Simulation summary

We ran r²SCAN+rVV10 on the AlGaAs$_2$(112) [zincblende (110)]/ZnSnP$_2$(110) interface, fit 3 (remark: not checked against measurements) and found that its valence offset (film less substrate) is 0.03 eV and its conduction offset (film less substrate) is 0.12 eV.
We ran r²SCAN+rVV10 with HSE06 band edges on the LiNbO$_2$(0001)/SnSe$_2$(0001) interface and found that its valence offset (film less substrate) is 0.782 eV and its conduction offset (film less substrate) is 1.87 eV.
We ran r²SCAN+rVV10 with HSE06 band edges on the SnF$_3$(111)/tetragonal HfO$_2$(101) interface and found that its valence offset (film less substrate) is 0.470 eV and its conduction offset (film less substrate) is -1.86 eV.
We ran r²SCAN+rVV10 with HSE06 band edges on the AlN(11$\bar{2}$0)/SrCu$_2$O$_2$(100) interface and found that its valence offset (film less substrate) is 0.0312 eV and its conduction offset (film less substrate) is 2.58 eV.
We ran r²SCAN+rVV10 with HSE06 band edges on the tetragonal GeO$_2$(100)/Ge$_2$Sb$_2$Te$_5$(0001) interface and found that its valence offset (film less substrate) is -3.80 eV and its conduction offset (film less substrate) is -0.38 eV.
We ran r²SCAN+rVV10 with HSE06 band edges on the KBiS$_2$(11$\bar{2}$0)/CdBr$_2$(0001) [4H polytype] interface and found that its valence offset (film less substrate) is 2.52 eV.
We ran r²SCAN+rVV10 with HSE06 band edges on Pnma SnSe(100) on P3221 CaIr2P2(10-10) and found that its valence offset (film less substrate) is -0.63 eV and its conduction offset (film less substrate) is -0.32 eV.
When the MgAl$_2$Se$_4$(0001)/ZnTe(110) interface is calculated with r²SCAN+rVV10 with HSE06 band edges, the valence offset (film less substrate) is -0.114 eV and the conduction offset (film less substrate) is -0.190 eV.
When the TlBiS$_2$(01$\bar{1}$2)/Si(110) interface, fit 2 is calculated with r²SCAN+rVV10 with HSE06 band edges, the valence offset (film less substrate) is -0.0861 eV and the conduction offset (film less substrate) is -0.805 eV.
We ran r²SCAN+rVV10 with HSE06 band edges on I4/mmm XeF2(101) on F-43m GaN(100), fit 2 and found that its valence offset (film less substrate) is -1.52 eV and its conduction offset (film less substrate) is -0.646 eV.
We ran r²SCAN+rVV10 with HSE06 band edges on the Ca$_4$Bi$_2$O(001)/MgF$_2$(100) interface and found that its valence offset (film less substrate) is 7.84 eV and its conduction offset (film less substrate) is -0.868 eV.
We ran r²SCAN+rVV10 with HSE06 band edges on the DyCl$_3$(010)/InGaZnO$_4$(11$\bar{2}$0) interface (remark: 4f levels left out) and found that its valence offset (film less substrate) is -1.55 eV and its conduction offset (film less substrate) is 0.250 eV.
We ran r²SCAN+rVV10 with HSE06 band edges on the NaBr(100)/InGaAs$_2$(001) [zincblende (100)] interface and found that its valence offset (film less substrate) is -3.28 eV and its conduction offset (film less substrate) is 1.50 eV.
When F-43m AlP(110) on Fm-3m GeTe(100) is calculated with r²SCAN+rVV10 with HSE06 band edges, the valence offset (film less substrate) is -1.98 eV and the conduction offset (film less substrate) is 0.00 eV.
When Cs₂S₃(110) with a RbLaS₂(101̄4) overlayer is calculated with r²SCAN+rVV10 with HSE06 band edges, the valence offset (film less substrate) is -1.01 eV and the conduction offset (film less substrate) is 0.01 eV.
We ran r²SCAN+rVV10 with HSE06 band edges on Pbcn CaNb2O6(110) on P4/nmm CaHBr(001) and found that its valence offset (film less substrate) is -1.25 eV and its conduction offset (film less substrate) is -1.12 eV.